r2SCAN meta-GGA predicts that cubic SrSnXe2F6 (Fm-3m, No. 225) has a unit cell volume of 776.4 Å³, a number of atoms in the cell of 40 and a volume per atom of 19.41 Å³.